Computed values

Sr2NCl3 (space group C2/m) was studied in HSE06, where its theoretical band gap equals 2.08 eV.
Within r2SCAN+rVV10, the (101) surface of AgSb$_{2}$F$_{12}$ (space group P$\bar{1}$) (2 F termination above F, from the bulk band edges) is found to have a surface electron affinity of 8.74 eV.
P on In's site in zinc-blende InP (space group F-43m) was studied in r2SCAN+rVV10 with HSE06 band edges, where its ZPL for capture of a valence-band hole (initial charge state +1) equals 0.78 eV, its reorganisation energy λ for hole capture by a centre of charge +1 equals 0.28 eV, its average phonon energy for hole capture in charge state +1 equals 30 meV, its Huang–Rhys factor (lower bound) for hole capture in the +1 charge state equals 9.2, its crossing-point barrier for nonradiative multiphonon hole capture by the center in charge state +1 equals 0.23 eV and its emission peak energy for radiative hole capture in charge state +1 equals 0.50 eV.
Within r2SCAN+U, Sc$_{2}$V$_{2}$O$_{7}$ (space group Fd$\bar{3}$m) is found to have an energy above hull (E$_{hull}$) of 56 meV atom⁻¹ and a calculated density of 4.43 g/cm³.
Within r2SCAN, La$_{10}$Ge$_{4}$N$_{3}$ (space group I4/mmm) is found to have a number of electrons in occupied 5d states per La atom of 1.8, a mean energy of the filled lanthanum 5d states measured from the Fermi level of -2.14 eV, a number of electrons in occupied 4f states per La atom of 0.2, a mean energy of the filled lanthanum 4f states measured from the Fermi level of -1.97 eV, a number of electrons in occupied 4s states per Ge atom of 1.4 and a mean energy of the filled germanium 4s states measured from the Fermi level of -7.98 eV.
Within MACE-MPA-0 (machine-learned potential), Nb3Ru5Co4 (space group Pmmm) is found to have a lowest zone-center optical phonon frequency (negative if imaginary) of 88.03 cm⁻¹.
Within r2SCAN+rVV10, BaAg3Te3 (space group P63/m) is found to have a bare conduction-electron plasma energy E$_{p}$ of 1.88 eV, a smallest principal value of unscreened ħω_p of 1.55 eV, an energy of the lowest plasmon mode of 1.59 eV, an optical transparency window width ΔE above the plasmon of 0.00 eV, a solar absorptivity of the opaque material of 73 % and a visible light transmittance of a 10 nm film of 80 %.
A neutral Te vacancy in α-GeTe (space group R3m) (Te-rich) was studied in r2SCAN+rVV10, where its net magnetic moment change Δμ equals 0.0 Bohr magnetons.
V$_{5}$Pd (space group Cmmm) was studied in MACE-MPA-0 (machine-learned potential), where its lowest zone-center optical phonon frequency (negative if imaginary) equals 110.6 cm⁻¹.
Within HSE06 with spin-orbit coupling where it matters, averaged at 300 K, over all directions, CaZn$_{2}$As$_{2}$ (space group P$\bar{3}$m1) is found to have an average hole effective mass (HSE06) of 0.34 mₑ.
W5Mo4Re3C12 (space group P4/mmm) was studied in r2SCAN, where its shear elastic modulus equals 153 GPa and its Young's modulus equals 393 GPa.
WC-type RuB (uniaxial [11$\bar{2}$0] strain of -0.8%) was studied in r2SCAN, where its volume per atom equals 10.0 A^3/atom.